Q: What does r2SCAN+rVV10 give for La3Pd3Bi4 (I-43d)?
A: The density of states at the Fermi level with spin-orbit coupling is 0.75 per eV per atom.

Q: What does r²SCAN give for LiAmSe2 (R-3m, #166)?
A: The density of states at the Fermi level with spin-orbit coupling is 0.60 per eV per atom.

Q: What does r²SCAN give for CoNi2Pt6 (P-1, #2)?
A: The density of states at the Fermi level with spin-orbit coupling is 0.99 per eV per atom and the binding energy per atom relative to free atoms (SOC included) is 5.04 eV/atom.

Task: estimate the r²SCAN result for LaPd5Sn (P4/mmm).
Answer: density of states at the Fermi level with spin-orbit coupling 0.17 per eV per atom